{"compound": "ordered Mg₀.₂₅Cd₀.₂₅Zn₀.₅O", "space_group": "P4̄2m, tetragonal", "method": "SevenNet-0 (machine-learned potential)", "unit cell volume (8 atoms) [Å³]": 107.8, "volume per atom [Å³]": 13.47}
{"compound": "MgSc3Fe2", "space_group": "P4/mmm", "method": "r²SCAN", "unit cell volume [Å³]": 106.8, "number of formula units Z": 1}
{"compound": "Ba₈Zn₇Tc(CO₃)₈F₁₆", "space_group": "Pm, monoclinic", "method": "r²SCAN", "unit cell volume [Å³]": 806.4, "number of atoms in the cell": 64}
{"compound": "Pb₂CdSe₂Te", "space_group": "P3̄m1, trigonal", "method": "r²SCAN", "unit cell volume [Å³]": 173.0, "number of formula units Z": 1}
{"compound": "ZrTiWSi₂", "space_group": "Cmmm, orthorhombic", "method": "r²SCAN", "unit cell volume [Å³]": 318.2, "number of formula units Z": 4}
{"compound": "IrAsTe", "space_group": "P2₁3, cubic", "method": "HSE", "unit cell volume (12 atoms) [Å³]": 234.6}
{"compound": "CaCuPt4", "space_group": "Cmmm", "method": "r²SCAN", "unit cell volume [Å³]": 209.5, "number of formula units Z": 2, "volume per atom [Å³]": 17.46}
{"compound": "Mn2ZnAs2", "space_group": "P-3m1", "method": "r²SCAN+D4", "unit cell volume (5 atoms) [Å³]": 97.40}
{"compound": "InGa₂N₃", "space_group": "P6₃mc, hexagonal", "method": "r²SCAN", "unit cell volume (12 atoms) [Å³]": 153.5}
{"compound": "Sc₃Ni₂Zn", "space_group": "P4/mmm, tetragonal", "method": "GGA-PBEsol", "unit cell volume [Å³]": 96.55, "number of atoms in the cell": 6, "volume per atom [Å³]": 16.09}
{"compound": "YScZn10", "space_group": "Pmmm", "method": "r²SCAN", "unit cell volume (12 atoms) [Å³]": 193.0}
{"compound": "CaLaIn₄", "space_group": "F4̄3m, cubic", "method": "r²SCAN+SOC", "unit cell volume [Å³]": 649.8, "number of formula units Z": 4, "volume per atom [Å³]": 27.08}